With r2SCAN+rVV10, we obtain for LaBiPdS5 in P2_1/c a conventional cell volume of 709.1 Å³ and a number of atoms in the cell of 32.
Calculations on La2Sc2InN5 in C2/m with PET-OMat-S (machine-learned potential) yield a conventional cell volume (20 atoms) of 293.4 Å³.
With PET-OMAD-S (machine-learned potential), we obtain for PtAs2 in C2/c a conventional cell volume (12 atoms) of 239.0 Å³.
With r2SCAN+rVV10, we obtain for defect chalcopyrite CdGa2Se4 in I-4 a conventional cell volume of 357.0 Å³ and a number of atoms in the cell of 14.
Calculations on rubidium metaarsenite (RbAsO2) in Pbcm with r2SCAN yield a conventional cell volume (16 atoms) of 318.2 Å³.
Calculations on AlCu in Cm with BEEF-vdW yield a conventional cell volume of 164.8 Å³ and a number of atoms in the cell of 12.
Calculations on GeBi2Te4 in I-4m2 with PBE yield a conventional cell volume of 478.7 Å³ and a number of formula units Z of 2.
With PET-OMAD-S (machine-learned potential), we obtain for Sc2YN3 in I4/mmm a conventional cell volume (12 atoms) of 147.4 Å³ and a volume per atom of 12.28 Å³.
With r2SCAN, we obtain for WSi3 in Pbcm a conventional cell volume of 1183 Å³, a number of atoms in the cell of 80 and a volume per atom of 14.79 Å³.
Calculations on dihydroxyaluminum sodium carbonate (NaAl(CO3)(OH)2) in Imma with r2SCAN yield a conventional cell volume (Z = 4) of 389.6 Å³.
Calculations on Pb2VF8 in C2/m with r2SCAN+U yield a conventional cell volume (Z = 2) of 347.8 Å³.
Calculations on TaSiC2 in R3m with PBEsol yield a conventional cell volume (hexagonal axes) of 146.2 Å³ and a number of atoms in the cell of 12.
With r2SCAN, we obtain for Ir2AlSi in Fm-3m a conventional cell volume (Z = 4) of 212.8 Å³.
With r2SCAN, we obtain for Li2Cu(CN)3 in Cm a conventional cell volume (Z = 2) of 234.0 Å³.
With RPBE, we obtain for alpha-germanium telluride a conventional cell volume (hexagonal axes, Z = 3) of 176.2 Å³.
Calculations on CeNiSi in P6_3/mmc with SevenNet-0 (machine-learned potential) yield a conventional cell volume (6 atoms) of 112.6 Å³.
Calculations on GeSiCSn in P3m1 with PET-OMat-S (machine-learned potential) yield a conventional cell volume of 147.0 Å³ and a number of formula units Z of 2.
Calculations on AlB2-type titanium diboride with SevenNet-l3i5 (machine-learned potential) yield a conventional cell volume of 25.75 Å³ and a number of atoms in the cell of 3.
With HSE12s, we obtain for Pd2AuAl3 in P4/mmm a conventional cell volume of 88.66 Å³ and a number of atoms in the cell of 6.
With LDA, we obtain for ScAu2 in I4/mmm a conventional cell volume of 103.7 Å³ and a number of formula units Z of 2.
With PBEsol, we obtain for W2MoO9 in Cmmm a conventional cell volume of 358.5 Å³ and a number of atoms in the cell of 24.
Calculations on BaCu2GeS4 in P3_121 with BEEF-vdW yield a conventional cell volume (Z = 3) of 542.4 Å³.
Calculations on Ga3B4Sb7 in R3m with PBEsol yield a conventional cell volume (hexagonal axes, 42 atoms) of 926.7 Å³.
Calculations on Ca(NH2)2 in I41/amd with r2SCAN+rVV10 yield a conventional cell volume of 268.0 Å³, a number of formula units Z of 4 and a volume per atom of 9.570 Å³.